First-principles data

## Hg3BeS4 [I-42m, No. 121]
r²SCAN+rVV10 results
unit cell volume: 353.3 Å³
number of formula units Z: 2

## B3Al2P5 [C2, No. 5]
GGA-PBE results
unit cell volume: 299.1 Å³
number of formula units Z: 2

## HfNb3Ga2C2 [P3m1, No. 156]
r2SCAN meta-GGA results
unit cell volume: 118.6 Å³
number of atoms in the cell: 8

## Cu5Ag3 [P4/mmm, No. 123]
r2SCAN meta-GGA results
unit cell volume: 109.2 Å³
number of atoms in the cell: 8

## NaInGeSe4 [I-4, No. 82]
r²SCAN+rVV10 results
unit cell volume: 385.3 Å³
number of formula units Z: 2

## Ga4P3N [P-43m, No. 215]
CHGNet 0.3.0 (machine-learned potential) results
unit cell volume: 146.5 Å³
number of atoms in the cell: 8
volume per atom: 18.31 Å³

## LiGeN [P6_3mc, No. 186]
SevenNet-l3i5 (machine-learned potential) results
unit cell volume (6 atoms): 74.48 Å³
volume per atom: 12.41 Å³

## AuAg [R-3m, No. 166]
DFT-LDA results
unit cell volume (hexagonal axes): 98.09 Å³
number of atoms in the cell: 6